Simulation summary

At the DFT (r2SCAN) level, RhIrZn4Ge2 (P-6m2) shows a wavelength of the dip in reflectivity of 620 nm and a reflectivity at the dip wavelength of 45 %. According to r2SCAN+rVV10, Pm (0001)/AuSn<sub>4</sub> (001) has a work of separation of 2.25 J/m^2, a minimum distance across the interface d<sub>min</sub> of 2.94 Å and a contact potential difference V<sub>CPD</sub> of -0.988 eV.